Simulation summary

1. In2HfF11 (Ibam, No. 72): HSE06 sizes of the largest moments within atomic spheres (F) 0.64 μB
2. LiNi2O4 (Imma, No. 74): HSE06 sizes of the largest moments within atomic spheres (Ni) 0.86 μB
3. Ce3Y5N8 (R-3m, No. 166): HSE06 sizes of the largest moments within atomic spheres (Ce) 0.82 μB
4. CoF3 (P4/mbm, No. 127): HSE06 sizes of the largest moments within atomic spheres (Co) 3.17 μB; vs measured: CoF3 (R-3c): ordered moment = 4.4 μB (for Co, 4.2 K)
5. SrLaCoRuO6 (Pc, No. 7): HSE06 sizes of the largest moments within atomic spheres (Co) 2.61 μB, sizes of the largest moments within atomic spheres (Ru) 1.63 μB, sizes of the largest moments within atomic spheres (O) 0.15 μB
6. Nb2Se3 (P3m1, No. 156): HSE06 sizes of the largest moments within atomic spheres (Nb) 0.20 μB
7. Tl2WOF5 (I4mm, No. 107): HSE06 sizes of the largest moments within atomic spheres (W) 0.36 μB
8. NiNpCl6 (P-31m, No. 162): HSE06 sizes of the largest moments within atomic spheres (Np) 2.87 μB, sizes of the largest moments within atomic spheres (Ni) 1.67 μB